Calculated properties

With r2SCAN meta-GGA, we obtain for HfTiMnRh (space group P4mm) a resistivity times mean free path along worst axis of 46.2 ×10⁻¹⁶ Ω m².
With r2SCAN meta-GGA, we obtain for ZrRhNiCu (space group Pmmm) a density of 9.371 g/cm³, a mean distance to the nearest neighbour of 2.656 Å, a lattice constant a of 3.610 Å, a lattice constant b of 3.897 Å, a lattice constant c of 3.986 Å and a mean distance from the Zr site to its 12 nearest neighbours of 2.710 Å.
Calculations on RbTlTeSe4 (space group Cm) (on the lattice of KTlTeSe4) with r2SCAN meta-GGA (remark: doubtful) yield a mean electronic relative permittivity of 9.638 and a long-wavelength refractive index (mean over directions) of 3.104.
Calculations on Ca4Te3Br2 (space group C2/m) with r2SCAN+rVV10 yield a mean Bader charge (Ca) of 1.50 e, a mean Bader charge (Te) of -1.45 e and a mean Bader charge (Br) of -0.83 e.
Calculations on Ni3RhS6 (space group R3) with HSE06 hybrid DFT yield a calculated gap of one spin of 1.51 eV.
Calculations on CeNpS4 (space group P4/mmm) with r2SCAN meta-GGA yield a field gradient Vzz (S) of 0.124 ×10²¹ V/m², a field gradient's asymmetry (S) of 0.58, a quadrupole coupling size (S) of 0.208 MHz and a highest NQR line (S) of 0.110 MHz.
Calculations on full-Heusler Fe2VSi with r2SCAN meta-GGA yield a formation energy of -0.36 eV/atom.
Calculations on Gd(NO3)(OH)2 (space group P21) with r2SCAN+rVV10 and HSE06 yield a largest longitudinal e of 0.35 C/m², a largest longitudinal d of 3.7 pC/N, a largest shear d of 6.2 pC/N, a size of hydrostatic d of 3.3 pC/N, a largest longitudinal g of 54.5 mV m/N and a largest thickness coupling k2 of 1.6 %.
With HSE06 hybrid DFT, we obtain for Ti5W (space group Cmmm) a volume of 17.0 Å³/atom.
Calculations on interstitial Pt in anatase TiO2 (space group I41/amd) with r2SCAN with HSE06 band edges (remark: further charges may be stable) yield an emission width at 300 K (electron capture at charge +5) of 0.55 eV.
Calculations on La2Te2S (space group Cmc21) with HSE06 + spin-orbit coupling yield a undoped Seebeck coefficient (900 K) of -523 μV/K.
With r2SCAN+rVV10, we obtain for Ba3Sb (space group Pnma) a mean Bader basin volume (Ba) of 45.5 Å³ and a mean Bader basin volume (Sb) of 57.6 Å³.
With HSE06 hybrid DFT, we obtain for electrons in DyAsS (space group Pnma) a highest power factor over relaxation time (with a coefficient of at least 100 microvolt per K, 300 K) of 26 ×10¹⁰ W/(m K² s) and a highest power factor over relaxation time (with a coefficient of at least 100 microvolt per K, 900 K) of 82 ×10¹⁰ W/(m K² s).
With r2SCAN on a learned potential's paths, we obtain for oxygen diffusion via vacancies in B-Nb2O5 (space group C2/c) (ion charge: -2, path: the easiest) a migration barrier of 1.27 eV.
With r2SCAN with HSE06 band edges, we obtain for Ag vacancy in AgNO3 (space group R3c) (in equilibrium with the phases into which the crystal would decompose) (remark: further charges may be stable) a formation energy with Fermi level in mid gap of 0.25 eV.
With HSE06 hybrid DFT, we obtain for a fluorine-on-oxygen substitution in Ti2O(PO4)2 (space group P-1) (2i Wyckoff site with reduced coordinates (0.25, 1.0, 0.11)) (remark: further charges may be stable) a transition level above valence band (+1/0) of 3.77 eV and a transition level below conduction band (+1/0) of 1.03 eV.